Crystal; Symmetry; Method; Volume-normalized absorption cross section of a small nanosphere in water (400–700 nm) [μm²/μm³]; Volume-normalized absorption cross section of a small nanosphere in water (700–1350 nm) [μm²/μm³]
Ta₄GeP; P4/mcc; r²SCAN; 11; 5.0